First-principles data

At the r2SCAN level, rhombohedral TaFeMn2O6 (R3) shows a formation energy of -2.32 eV/atom.

According to r2SCAN+rVV10, triclinic C9H20O4S2 (P-1) has an electron density of states mass of 1.1 m_e, an effective density of conduction states at 300 K of 2.8e+19 per cm³, a distance to the next conduction band of 0.25 eV, a hole mass of 5.5 m_e, a hole density of states mass of 5.9 m_e and an effective density of valence states at 300 K of 3.6e+20 per cm³.

At the r2SCAN+rVV10 level, triclinic C13H14AgClN2O4S2 (P-1) shows an electrons per atom (filled shells, N 2p) of 3.5, a band centre from the valence band top (filled shells, N 2p) of -5.01 eV, an electrons per atom (filled shells, H 1s) of 0.7, a band centre from the valence band top (filled shells, H 1s) of -6.13 eV, an electrons per atom (filled shells, S 3p) of 3.9 and a band centre from the valence band top (filled shells, S 3p) of -3.11 eV.

According to r2SCAN+rVV10, a film of Al3Sc (111) on Si3N4 (10−10) (β-silicon nitride structure) has a spacing of 1.90 Å.

At the LDA level, neutral antisite Sn on the Ge sublattice in a sheet of Ge2SnF8 (33-atom supercell, referenced to the pure elements) (remark: doubtful: it includes the strain energy of another functional's geometry) shows a formation energy of -0.72 eV.

According to r2SCAN, triclinic AlAg9S6 (P1) has an electron mass (at 6° from the normal to the ab plane) of 0.13 m_e, an electron mass (at 26° from the normal to the bc plane) of 0.16 m_e and an electron mass (at 2° from b) of 0.18 m_e.

At the r2SCAN level, rhombohedral Rh4CrGe2 (R-3m) shows a volume of 14.5 Å³/atom.

According to GAM, a Sc-for-Al substitution (site 2 of 2) in D022 Al3Nb (1 of 27 replaced) (remark: doubtful: it includes the strain energy of another functional's geometry) has a substitution energy of 1.39 eV.

At the r2SCAN level, CoNi3 (Pmm2) shows a colour CIELAB (L*) of 87, a colour CIELAB (a*) of -1, a colour CIELAB (b*) of 2 and a colour CIELAB (C*) of 2.

At the CHGNet 0.3.0 (machine-learned potential) level, orthorhombic Pb4Mn (Fmmm) (remark: not the ground state) shows a volume of 31.0 Å³/atom.

At the DSH level, Sc2Te2Se (Cc) (+3% shear strain between [010] and [001]) shows a calculated band gap of 1.34 eV.

According to r2SCAN, the (010) surface of K3NpO4(OH)2·2H2O (P21/c) (ending in H over KO, from the bulk band edges) has a surface electron affinity of 3.30 eV.

According to r2SCAN, tetragonal Al4CuPt3Y2 (P-4m2) has a states at the Fermi level of 0.62 per eV per atom.

According to r2SCAN, trigonal SnBiSbO6 (P312) (remark: with spin-orbit coupling) has an energy above competing phases of 38 meV/atom.

According to r2SCAN, SrPt4As6 (C2/c) has an electrons per atom (filled shells, Pt 5d) of 8.9, a band centre from the valence band top (filled shells, Pt 5d) of -3.58 eV, an electrons per atom (filled shells, As 4s) of 1.7, a band centre from the valence band top (filled shells, As 4s) of -11.23 eV, an electrons per atom (filled shells, As 4p) of 3.5 and a band centre from the valence band top (filled shells, As 4p) of -3.70 eV.

According to PBEsol, hexagonal Al6Ti2Y (P6/mmm) has a formation energy of -0.31 eV/atom.

According to r2SCAN with spin–orbit coupling, hole transport in monoclinic V2Nb2SrO11 (Cm) has a highest power factor over relaxation time (300 K) of 9.2 ×10¹⁰ W/(m K² s), a highest power factor over relaxation time (600 K) of 21 ×10¹⁰ W/(m K² s) and a highest power factor over relaxation time (900 K) of 28 ×10¹⁰ W/(m K² s).

At the r2SCAN with HSE06 band edges level, interstitial H in monoclinic TmRbP4O12 (P21/c) (remark: 4f levels left out) shows a transition level above valence band (+1/-1) of 4.35 eV and a transition level below conduction band (+1/-1) of 3.23 eV.

According to HSE06, monoclinic YCa2KBr8 (P2/m) has a calculated least direct gap of 5.20 eV and a calculated band gap with spin-orbit coupling of 5.08 eV.

At the r2SCAN level, MoRu3 (P-6m2) shows a plasma energy of 7.1 eV, a root mean square Fermi speed of 0.53 ×10⁶ m/s, a coupling weighted logarithmic mean phonon energy of 19 meV, a coupling weighted root mean square phonon energy of 21 meV, a lambda times mean square phonon energy of 360 meV² and a phonon energy below which half of lambda lies of 20 meV.

At the r2SCAN+rVV10 level, the Fm-3m BaTe (100)/Pm-3m SrTiO3 (100) interface shows a work of separation of 0.596 J/m², a shortest distance across of 2.83 Å and an interface dipole of -0.0145 eV.

At the HSE06 level, orthorhombic K2SiP2 (Ibam) shows a calculated band gap of 1.98 eV.

At the r2SCAN level, the 57Fe Mössbauer spectrum of ScFe2Al10 (Cmcm) shows an isomer shift against α-iron (Fe) of 0.22 mm/s, a quadrupole splitting (Fe) of -0.14 mm/s, a field gradient Vzz (Fe) of -0.83 ×10²¹ V/m² and a field gradient's asymmetry (Fe) of 0.57.

According to r2SCAN, trigonal RhNaTeO6 (P-31c) has a states at Fermi level with spin-orbit coupling of 0.20 per eV per atom.

According to the study of a defect (r2SCAN, along one configuration coordinate), a Li-for-Zn substitution in triclinic V8Al5Ga4Zn14CuN32 (P1) has a room-temperature width of the acceptor's emission band of 0.34 eV and a defect's Huang-Rhys factor of 3.2.

At the r2SCAN+U level, triclinic WVMg2O6 (P1) shows a shear modulus of 79 GPa and a Young's modulus of 204 GPa.

At the r2SCAN level, the (110) orthorhombic CdGeAsP surface (I212121) (outermost layer As, subsurface CdGe, from the bulk band edges) shows a surface electron affinity of 4.46 eV.

At the HSE06 level, hexagonal MoWTe2Se2 (P-6m2) shows an electronic permittivity of 13.4, a refractive index of 3.66, a birefringence of 1.418, a reflectance below the gap of 0.326 and an electronic polarisability of 26.6 Å³ per formula unit.

According to HSE06, rhombohedral TiFe3Bi3SrO12 (R3) has a calculated band gap with spin-orbit coupling of 3.45 eV.

According to HSE06 with spin–orbit coupling, Ag3VS4 (Pmn21) has a undoped carriers of each sign (900 K) of 7.3e+16 per cm³.

According to HSE06 with spin–orbit coupling, Hg2CdTe3 (Cc) has a undoped Seebeck coefficient with scattering by density of states (300 K) of -245 μV/K, a undoped Seebeck coefficient with scattering by density of states (600 K) of -115 μV/K and a undoped Seebeck coefficient with scattering by density of states (900 K) of -82 μV/K.

According to r2SCAN, cubic Zn4B6O12Te (I-43m) has an elastic constant (C11) of 288 GPa, an elastic constant (C12) of 141 GPa and an elastic constant (C44) of 98.8 GPa.